formula	space group	method	remark	net moment [μB/formula unit]
GaTlCs2F6	Fm-3m	r²SCAN+rVV10	-	0.00
Cr3KS5	P2_1/m	GGA-PBE	-	0.00
PuBeLaN3	P-1	r²SCAN	-	4.00
PdLiH	P2_13	r²SCAN	-	0.00
Ho8CoCu8Pb7	Fmm2	r²SCAN	4f moments left out; the magnetic order is undecided	0.56
Sn3Se4	Cmc2_1	GGA-PBE	-	0.00
ZrBaO3	Imma	r²SCAN	-	0.00
ZrLaN2	Fd-3m	r²SCAN+rVV10	-	0.00
Cd4SrO5	I4/m	r²SCAN	-	0.00
Co2Sr2O5	Ima2	r²SCAN+U+rVV10	the magnetic order is undecided	1.60
PbMg2	Fm-3m	r²SCAN	-	0.00
DyOF	P4/nmm	r²SCAN	4f moments left out	0.00
BaPoO3	Imma	HSE	-	0.00
Rh2O3	R-3c	r²SCAN	-	0.00
GaMn2VO6	R3	HSE	another spin order may be lower	10.0
AsVSe4	P-6m2	r²SCAN+rVV10	another spin order may be lower	1.00